With r2SCAN+rVV10, we obtain for a cubic InP(100)/tetragonal Cu2ZnGeTe4(100) junction, lattice match 2 a shortest distance across of 2.23 Å.